Computed values

| compound | symmetry | functional | result |
|---|---|---|---|
| tetragonal C3 Mo1 Nb1 Ta1 | P4mm | SOGGA | cell volume V 127.7 Å³; number of atoms in the cell 12; volume per atom 10.64 Å³ |
| hexagonal Mg1 Y1 Zn1 | P-62m | LDA | cell volume V 199.2 Å³; number of formula units Z 3; volume per atom 22.13 Å³ |